Computed values

## orthorhombic ScRuIrGa [Pmmm]
r2SCAN meta-GGA results
DOS at the Fermi level: 0.38 per eV per atom